Calculated properties

CePdSb₂ (P4/nmm), (100)-oriented surface, CePdSb₂ termination above CePdSb₂ / DFT (r2SCAN) / E_surf: 0.91 J/m^2
LiNi₂Ga₃ (P4/mmm), (111)-oriented surface, NM calculation / DFT (r2SCAN) / E_surf: 1.05 J/m^2
Ag₂HgSnTe₄ (I4̄2m), (001)-oriented surface, a half layer of Ag termination above 2 Te / r2SCAN+rVV10 / E_surf: 0.31 J/m^2
Zr₄NbC₄ (I4/m), (001)-oriented surface, film 4.7 angstroms in thickness / HSE12s (remark: doubtful: it includes the strain energy of another functional's geometry) / E_surf: 1.81 J/m^2
SrCa₂Ag (Cmcm), (001)-oriented surface, Ca termination above SrAg / DFT (r2SCAN) / E_surf: 0.49 J/m^2
Hf₃Ti₄Fe₁₆In (P4̄3m), (110)-oriented surface / DFT (r2SCAN) / E_surf: 2.47 J/m^2
SrMg₂N₂ (P6₃/mmc), (213̄0)-oriented surface / DFT (r2SCAN) / E_surf: 1.21 J/m^2
Cs₂TiTe₃ (Cmcm), (100)-oriented surface / r2SCAN+rVV10 / E_surf: 0.24 J/m^2